First-principles data

With a learned potential, harmonic, at constant volume, without any electrons' part, on a structure that the potential relaxed and DFT didn't, we obtain for YScHfSe5 [C2] a harmonic phonon heat capacity at 298 K calculated with a machine-learned potential of 189.6 J/(mol K). With a learned potential, harmonic, at constant volume, without any electrons' part, on a structure that the potential relaxed and DFT didn't, we obtain for NaPd<sub>3</sub>Hg<sub>4</sub>Tl [No. 191] (element: Na) a harmonic phonon heat capacity at 298 K calculated with a machine-learned potential of 219.6 J/(mol K). With PET-MAD, harmonic, at constant volume, on a structure that the potential relaxed and DFT didn't, we obtain for MoPt3P5 [Pca21] a harmonic phonon heat capacity at 298 K calculated with a machine-learned potential of 195.3 J/(mol K). With a learned potential, harmonic, at constant volume, without any electrons' part, on a structure that the potential relaxed and DFT didn't, we obtain for Ca<sub>8</sub>PbCu<sub>7</sub>F<sub>32</sub> [No. 65] (element: Pb) a harmonic phonon heat capacity at 298 K calculated with a machine-learned potential of 1027 J/(mol K). Calculations on Ni<sub>2</sub>Sb<sub>2</sub>Te<sub>5</sub> [No. 8] with PET-MAD, harmonic, at constant volume, on a structure that the potential relaxed and DFT didn't yield a harmonic phonon heat capacity at 298 K calculated with a machine-learned potential of 217.8 J/(mol K). With a learned potential, harmonic, at constant volume, without any electrons' part, on a structure that the potential relaxed and DFT didn't, we obtain for SrY<sub>2</sub>Te<sub>4</sub> [No. 12] a harmonic phonon heat capacity at 298 K calculated with a machine-learned potential of 170.1 J/(mol K). With PET-OMat, harmonic, at constant volume, on a structure that the potential relaxed and DFT didn't, we obtain for MnScThO<sub>5</sub> [No. 7] a harmonic phonon heat capacity at 298 K calculated with a machine-learned potential of 160.0 J/(mol K). With PET-MAD, harmonic, at constant volume, on a structure that the potential relaxed and DFT didn't, we obtain for SrCrTiO<sub>6</sub> [No. 2] a harmonic phonon heat capacity at 298 K calculated with a machine-learned potential of 166.5 J/(mol K).